Simulation summary

* L12 Ag3In: DFT-LDA unit cell volume (Z = 1) 69.29 Å³
* Zr2TiPdSi4 [Pm]: GGA-PBEsol unit cell volume (8 atoms) 126.7 Å³
* Tl2WO6 [P2/c]: r²SCAN unit cell volume 473.0 Å³, number of atoms in the cell 36
* Co2SbAs [P-6m2]: r²SCAN unit cell volume 60.08 Å³, number of atoms in the cell 4
* CdMgSSe [P3m1]: PET-MAD-S 1.6+D3(BJ) (machine-learned potential) unit cell volume 101.0 Å³, number of formula units Z 1
* Lu6Th2V5Re3B32 [Pm]: r²SCAN unit cell volume 485.8 Å³, number of atoms in the cell 48
* PbBaZr2O6 [P4/mmm]: PET-MAD-S 1.6 (machine-learned potential) unit cell volume (Z = 1) 146.1 Å³, volume per atom 14.61 Å³
* Na7Al(CO3)2(HCO3)2F4 [P-1]: r²SCAN unit cell volume 323.4 Å³, number of atoms in the cell 30
* WIr [P4/nmm]: PET-OMat-S (machine-learned potential) unit cell volume 61.58 Å³, number of atoms in the cell 4
* Ni2Sn [Pmmn]: GGA-PBEsol unit cell volume (6 atoms) 83.16 Å³
* RuLiZn2 [P4/mmm]: DFT-LDA unit cell volume (4 atoms) 50.22 Å³
* ordered In0.5Ga0.5P0.75Sb0.25 [P3m1]: r2SCAN+rVV10 unit cell volume (8 atoms) 198.2 Å³, volume per atom 24.77 Å³
* Zr5CuBi3 [P63/mcm]: r2SCAN+rVV10 unit cell volume (18 atoms) 390.6 Å³
* Ca4Ni4Al [C2/m]: HISS unit cell volume (18 atoms) 371.4 Å³
* YMnF6 [P42/mcm]: PBE+U unit cell volume 198.9 Å³, number of atoms in the cell 16
* double perovskite cesium sodium iron chloride [Fm-3m]: revPBE+D3 unit cell volume (Z = 4) 1137 Å³, volume per atom 28.42 Å³
* LaPt4CuGa2 [C2/m]: GGA-PBEsol (remark: doubtful: it relaxed to a cell whose proportions differ from the given one's by over 8%) unit cell volume 272.9 Å³, number of formula units Z 2
* ordered In0.5Ga0.5As0.75Sb0.25 [Pm]: GGA-PBE unit cell volume (8 atoms) 225.4 Å³
* HfPdNiAl [P63mc]: MACE-MPA-0 (machine-learned potential) unit cell volume 126.6 Å³, number of formula units Z 2, volume per atom 15.82 Å³
* Ca4SeTe3 [Cmmm]: GAM unit cell volume 521.9 Å³, number of formula units Z 2, volume per atom 32.62 Å³
* Ga4Te3Se3 [P1]: CHGNet 0.3.0+D3(BJ) (machine-learned potential) unit cell volume 263.2 Å³, number of formula units Z 1
* AgIn23Sb8S48 [Pm]: HSEsol unit cell volume (80 atoms) 1833 Å³
* In2GaAs3 [P3m1]: GGA-PBEsol unit cell volume 161.9 Å³, number of atoms in the cell 6
* LaRu2Si2N [I4/mmm]: PET-OMat-S (machine-learned potential) unit cell volume 194.8 Å³, number of atoms in the cell 12